Calculated properties

We ran r2SCAN-L on PdNiSi2 (space group Pmc21) and found that its unit cell volume is 108.3 Å³ and its number of atoms in the cell is 8. We ran SevenNet-0 (machine-learned potential) on MnFePtPd (space group Cmmm) (remark: doubtful: it relaxed to a cell whose proportions differ from the given one's by over 8%) and found that its unit cell volume (Z = 4) is 206.9 Å³. We ran optB86b-vdW on verbeekite (PdSe2) and found that its unit cell volume (Z = 4) is 243.1 Å³. When Ni2MnGe (space group Pmma) is calculated with DFT-r2SCAN, the unit cell volume is 192.3 Å³, the number of formula units Z is 4 and the volume per atom is 12.02 Å³. When PbHg2SnS4 (space group Pmmm) is calculated with optPBE-vdW, the unit cell volume (Z = 1) is 193.1 Å³. When LiYTe2 (space group I4_1/amd) is calculated with PET-OMat-S (machine-learned potential), the unit cell volume is 464.1 Å³ and the number of formula units Z is 4. When ZrNbSi (space group Pnma) is calculated with DFT-r2SCAN, the unit cell volume (12 atoms) is 216.5 Å³. We ran DFT-r2SCAN on Mg2RhPd (space group P4/mmm) and found that its unit cell volume is 60.60 Å³ and its number of atoms in the cell is 4. We ran r2SCAN+rVV10 on Mg2Sc2Se5 (space group P-3m1) and found that its unit cell volume is 231.4 Å³ and its number of atoms in the cell is 9. When KSbF6 (space group Fm-3m) is calculated with DFT (LDA), the unit cell volume is 676.0 Å³ and the number of atoms in the cell is 32. We ran DFT-r2SCAN on Ti3Al7Si2 (space group Immm) and found that its unit cell volume is 361.9 Å³, its number of atoms in the cell is 24 and its volume per atom is 15.08 Å³. We ran DFT-r2SCAN on Mg10N (space group P-3m1) and found that its unit cell volume is 453.9 Å³ and its number of formula units Z is 2. When FeCoPt2 (space group Fm-3m) is calculated with DFT-PBEsol (remark: not the ground state), the unit cell volume (16 atoms) is 213.3 Å³. When USb2O6 (space group P-3m1) is calculated with MS0, the unit cell volume is 118.7 Å³, the number of formula units Z is 1 and the volume per atom is 13.19 Å³. When Ni4TiGeO8 (space group F-43m) is calculated with r2SCAN+U, the unit cell volume (56 atoms) is 571.2 Å³. When Li5BiO (space group Pna21) is calculated with DFT-r2SCAN, the unit cell volume is 427.3 Å³ and the number of atoms in the cell is 28. We ran PET-MAD-S 1.6 (machine-learned potential) on BeSe2 (space group Pnnm) and found that its unit cell volume (6 atoms) is 106.6 Å³. When Sr2HfTiSe6 (space group P4mm) is calculated with DFT-PBEsol, the unit cell volume (10 atoms) is 261.9 Å³. We ran DFT-HSE06 on La31IrO48 (space group R-3) and found that its unit cell volume (hexagonal axes, 240 atoms) is 4315 Å³ and its volume per atom is 17.98 Å³. We ran PET-OMat-S (machine-learned potential) on La3FeSb (space group P4mm) and found that its unit cell volume is 145.2 Å³ and its number of formula units Z is 1. When SrMg8Cd3S12 (space group P1) is calculated with r2SCANh, the unit cell volume is 579.1 Å³, the number of atoms in the cell is 24 and the volume per atom is 24.13 Å³. When Ga7As6Sb (space group I-4m2) is calculated with GFN1-xTB (tight binding), the unit cell volume (Z = 2) is 693.8 Å³. We ran DFT-PBEsol on ZrTiN2 (space group R-3m) and found that its unit cell volume (hexagonal axes, 24 atoms) is 253.6 Å³. When Hf2Zr2C3O (space group R-3m) is calculated with MACE-MPA-0 (machine-learned potential), the unit cell volume (hexagonal axes) is 303.4 Å³, the number of formula units Z is 3 and the volume per atom is 12.64 Å³. When Mg3SeS2 (space group Cc) is calculated with DFT-HSE06, the unit cell volume (Z = 4) is 572.4 Å³. When MgFe2O4 (space group Imma) is calculated with vdW-DF-cx, the unit cell volume is 287.8 Å³ and the number of atoms in the cell is 28. When In3Ga8Sn (space group P3m1) is calculated with DFT-r2SCAN, the unit cell volume (Z = 1) is 252.4 Å³ and the volume per atom is 21.03 Å³. We ran DFT-r2SCAN on MoCu2 (space group I4/mmm) and found that its unit cell volume (6 atoms) is 77.16 Å³. When Cs5AuSn4 (space group P2_1) is calculated with DFT-r2SCAN, the unit cell volume is 944.2 Å³, the number of atoms in the cell is 20 and the volume per atom is 47.21 Å³. We ran DFT-PBE on Ta2O5 (space group Pbam) and found that its unit cell volume (Z = 2) is 249.6 Å³. When NbRuIrCu (space group Pmmm) is calculated with DFT-PBEsol, the unit cell volume is 55.82 Å³ and the number of atoms in the cell is 4. When TeS2 (space group R-3m) is calculated with r2SCAN+rVV10, the unit cell volume (hexagonal axes, Z = 3) is 224.5 Å³.